First-principles data

| Crystal | Symmetry | Method | Least plasma energy over polarisations [eV] | Share of sunlight that a flat surface absorbs [%] | Plasmonic quality −ε1/ε2 at 633 nm | Reflectance at 633 nm [%] | Contrast of the reflectance between polarisations at 633 nm [points] |
|---|---|---|---|---|---|---|---|
| CaC2 | Immm | r2SCAN+rVV10 | 2.26 | 63 | 0.00 | 27 | 8 |